{"compound": "MgGe2As2", "space_group": "I41/amd", "method": "r2SCAN", "cell volume [Å³]": 490.0, "number of atoms in the cell": 20}
{"compound": "GaAs (gallium monoarsenide)", "method": "rSCAN", "cell volume [Å³]": 183.3, "number of atoms in the cell": 8}
{"compound": "SrCu2Si2", "space_group": "Fmmm", "method": "PBEsol", "cell volume [Å³]": 337.7, "number of atoms in the cell": 20, "volume per atom [Å³]": 16.88}
{"compound": "Ni2PbO4", "space_group": "Fd-3m", "method": "r2SCAN", "cell volume (Z = 8) [Å³]": 653.6}